r2SCAN meta-GGA predicts that rhombohedral copper(III) fluoride (R-3c) (at 600 K) has a phonon thermal conductivity in the a direction inside one 100 nm grain of 5.0 W/m-K, a κL along b in a single 100 nm grain of 5.0 W/m-K and a lattice thermal conductivity along the c axis within a single 100 nm grain of 7.6 W/m-K.